| crystal | space group | theory | remark | result |
|---|---|---|---|---|
| EuCu4P3 | No. 123 | r2SCAN | - | largest atomic moment 6.70 μB; magnetisation 0.65 T; size of the spin polarisation at Fermi level 8 %; lead of parallel spins over the best other order 5 meV per magnetic atom |
| BaTcO3 | Pm-3m | r2SCAN | - | largest atomic moment 1.49 μB; magnetisation 0.00 T; lead of parallel spins over the best other order -411.7 meV per magnetic atom |
| AgGdTe2 | No. 156 | r2SCAN | - | largest atomic moment 7.02 μB; magnetisation 0.00 T; lead of parallel spins over the best other order -2 meV per magnetic atom |
| Zr6FeSn2 | No. 189 | r2SCAN | - | largest atomic moment 1.81 μB; magnetisation 0.00 T; size of the spin polarisation at Fermi level 0.0 %; lead of parallel spins over the best other order -6 meV per magnetic atom |
| LuMg2RuO6 | R3 | r2SCAN | - | largest atomic moment 1.59 μB; magnetisation 0.00 T; lead of parallel spins over the best other order -15 meV per magnetic atom |
| CsMnBrCl3 | R3 | r²SCAN+U+rVV10 | - | largest atomic moment 3.81 μB; magnetisation 0.25 T; lead of parallel spins over the best other order 26 meV per magnetic atom |
| Sr3NiScO6 | C2/c | r²SCAN+U | - | largest atomic moment 0.97 μB; magnetisation 0.08 T; lead of parallel spins over the best other order 1 meV per magnetic atom |
| CrMnB8 | No. 10 | r2SCAN | - | largest atomic moment 0.73 μB; magnetisation 0.13 T; size of the spin polarisation at Fermi level 9 %; lead of parallel spins over the best other order 2 meV per magnetic atom |
| MoPO4 | No. 62 | r²SCAN+U | - | largest atomic moment 1.74 μB; magnetisation 0.00 T; lead of parallel spins over the best other order -24 meV per magnetic atom |
| LaV2OF5 | No. 123 | r²SCAN+U | - | largest atomic moment 2.20 μB; magnetisation 0.00 T; lead of parallel spins over the best other order -163 meV per magnetic atom |
| KMnN2 | No. 62 | r2SCAN | - | largest atomic moment 0.92 μB; magnetisation 0.00 T; size of the spin polarisation at Fermi level 0.0 %; lead of parallel spins over the best other order -20 meV per magnetic atom |
| ZrBe | No. 63 | r2SCAN | the magnetic order is undecided | largest atomic moment 0.20 μB; magnetisation 0.00 T; size of the spin polarisation at Fermi level 0.0 %; lead of parallel spins over the best other order -1 meV per magnetic atom |
| Zr2WFe3 | No. 194 | PBE | - | largest atomic moment 1.53 μB; magnetisation 0.00 T; size of the spin polarisation at Fermi level 0.0 %; lead of parallel spins over the best other order -26 meV per magnetic atom |
| EuRhB | No. 139 | PBE | - | largest atomic moment 6.74 μB; magnetisation 0.00 T; size of the spin polarisation at Fermi level 0.0 %; lead of parallel spins over the best other order -3 meV per magnetic atom |
| NdMnZnGe2 | No. 119 | r2SCAN | 4f moments left out; the magnetic order is undecided | largest atomic moment 3.61 μB; magnetisation 0.44 T; size of the spin polarisation at Fermi level 26 %; lead of parallel spins over the best other order 2 meV per magnetic atom |
| CaNi5 | No. 191 | PBE | - | largest atomic moment 0.52 μB; magnetisation 0.32 T; size of the spin polarisation at Fermi level 63 %; lead of parallel spins over the best other order 10 meV per magnetic atom |